* melt-quenched amorphous Hf-Ta-O (cation ratio Hf:Ta = 57:43): r2SCAN+rVV10 (remark: a learned potential made the glass) gravimetric density 8.440 g/cm3, Young's modulus 117.780 GPa, average coordination number of the cations 6.032, bond length (mean) 2.049 Å, ΔE_form -3.391 eV per atom
* Fe3O4 (Cc, No. 9): r2SCAN+U volumetric mass density 5.08 g/cm3, E_compound − E_competing phases 50 meV per atom [observed: Fe3O4 (magnetite, inverse spinel, Fd-3m): density 5.18 g/cm³]
* W3O3I5 (P21/c, No. 14), no spin: r2SCAN+rVV10 volumetric mass density 6.66 g/cm3, cohesive energy of the solid 4.65 eV per atom
* MoTc2 (P-3m1, No. 164): r2SCAN+rVV10 volumetric mass density 10.98 g/cm3, E_compound − E_competing phases 113 meV per atom, cohesive energy of the solid 6.32 eV per atom, D(EF) 1.03 per eV per atom